Calculated properties

GaMn3V4 (Im-3m) by DFT-r2SCAN -> volume of the conventional unit cell (Z = 2) 221.6 Å³, volume per atom 13.85 Å³
SrRhSn4 (Cmcm) by DFT-r2SCAN -> volume of the conventional unit cell 599.8 Å³, number of atoms in the cell 24